compound & space group & case & method & result \\
\hline
CsRbHCl & R3m, no. 160 & - & HSE06 & volume per atom 35.4 Å^3/atom \\
lanthanum cobalt indium silicide La$_{3}$CoIn$_{3}$Si$_{2}$ & P$\bar{6}$2m, no. 189 & - & r2SCAN & worst-axis resistivity scaling figure of merit ρ$_{0}$ × λ 54.1 ×10⁻¹⁶ Ω m² \\
titanium molybdenum nitride TiMoN & P4/nmm, no. 129 & in the HfMoN lattice & optB88-vdW & N(E) within ~0.2 eV of E$_{F}$ 0.641 states/eV per atom \\
gamma-In$_{2}$Se$_{3}$ & - & electrons in the conduction band & r²SCAN+SOC & S at carrier concentration 1e+18 cm⁻³ and T = 300 K -255 μV/K; S at carrier concentration 1e+19 cm⁻³ and T = 300 K -95 μV/K \\
K$_{2}$ZnSb(SH)S$_{3}$ & P$\bar{1}$, no. 2 & - & r2SCAN & m*$_{DOS}$ (electrons) 1.1 m₀; 300 K effective density of conduction-band states N$_{C}$ 3.1e+19 cm^-3; energy separation to the next conduction band 0.11 eV; effective mass (holes) 2.9 m₀; DOS effective mass m*$_{DOS}$ (holes) 4.9 m₀; effective valence band density of states (300 K) 2.7e+20 cm^-3 \\
yttrium scandium chromium oxide YScCr$_{2}$O$_{6}$ & R3, no. 146 & - & r²SCAN+U & heat of formation -3.13 eV atom⁻¹ \\
copper magnesium tin selenide Cu$_{2}$MgSnSe$_{4}$ & Pmn2$_{1}$, no. 31 & - & r2SCAN & Pugh's ductility index (B/G) 2.69; v$_{l}$ 4.17 km/s; S-wave velocity V$_{S}$ 2.08 km/s; average speed of sound 2.33 km/s; Debye temp. 240 K; glass limit of κ$_{lat}$ 0.56 W/m·K \\
Sr6As2NS & P21/c & - & r²SCAN+rVV10 & density of electronic states at ε$_{F}$ 0.27 per eV per atom \\
lithium copper sulfide Li$_{3}$CuS$_{8}$ & C2/m, no. 12 & - & r2SCAN & volume per atom 17.3 Å^3/atom \\
MgAu2ZnGa & P3m1 & - & r2SCAN & average interband ε₂ between 800 and 2500 nm 14 \\
CaGd2Cu2Al7 & R-3m & - & r2SCAN & volume per atom 18.7 Å^3/atom \\
Mg$_{2}$SiSe$_{4}$ & I$\bar{4}$2m, no. 121 & - & r²SCAN+rVV10 & closest Si–Se contact distance 2.28 Å; closest Mg–Se contact distance 2.57 Å \\